Computed values

r²SCAN run on Ta7Cu10Ga34 (Cmmm) finished: unit-cell volume (Z = 2) = 1627 Å³
GFN1-xTB (tight binding) run on ZrTi5N6 (C2/m) finished: unit-cell volume (24 atoms) = 222.4 Å³